DFT results

r²SCAN+D3(BJ)-ATM gives ZrSiO4 (space group Cmmm) a cell volume V (Z = 2) of 122.9 Å³ and a volume per atom of 10.24 Å³.
r²SCAN+rVV10 gives Ca2ZnSb2O8 (space group C2/m) a unit-cell volume (Z = 2) of 343.2 Å³.
DFT-r2SCAN gives strontium orthotitanate (space group P4/mmm) a cell volume V (Z = 2) of 191.5 Å³.
DFT-r2SCAN predicts that RbCl5 (space group Fmm2) has a unit-cell volume (Z = 4) of 778.3 Å³ and a volume per atom of 32.43 Å³.
DFT-PBE predicts that Hf6TaCo3C8 (space group P6/mmm) has a unit cell volume (18 atoms) of 196.7 Å³ and a volume per atom of 10.93 Å³.
DFT-r2SCAN predicts that LuZr3N4 (space group Pm-3m) has a unit cell volume (Z = 1) of 98.17 Å³ and a volume per atom of 12.27 Å³.
DFT-r2SCAN predicts that B2 HfCo (space group Pm-3m) has a unit-cell volume (2 atoms) of 31.80 Å³.
SevenNet-l3i5 (machine-learned potential) gives AuIn4 (space group I4/mmm) a volume of the conventional unit cell of 254.1 Å³, a number of atoms in the cell of 10 and a volume per atom of 25.41 Å³.
DFT-HSE06 gives triphosphorus pentanitride (space group Imm2) a unit cell volume (16 atoms) of 174.2 Å³ and a volume per atom of 10.89 Å³.
DFT-r2SCAN predicts that Ba2HfO4 (space group I4/mmm) has a unit cell volume of 234.1 Å³ and a number of formula units Z of 2.
r²SCAN+rVV10 gives PdBrCl (space group P-1) a unit-cell volume of 149.2 Å³, a number of atoms in the cell of 6 and a volume per atom of 24.86 Å³.
DFT-PBEsol gives PtCu3 (space group Pm-3m) a cell volume V of 49.34 Å³, a number of atoms in the cell of 4 and a volume per atom of 12.34 Å³.
r²SCAN+rVV10 gives WNi2 (space group Immm) a unit cell volume (6 atoms) of 72.02 Å³ and a volume per atom of 12.00 Å³.
BEEF-vdW predicts that NbTiMo2 (space group Imm2) has a volume of the conventional unit cell of 132.1 Å³ and a number of formula units Z of 2.
r²SCAN-L gives Th7Rh3 (space group P6_3mc) a unit cell volume (Z = 2) of 554.2 Å³.
DFT-r2SCAN gives NbMoPt6 (space group P-6m2) a unit-cell volume of 123.6 Å³ and a number of formula units Z of 1.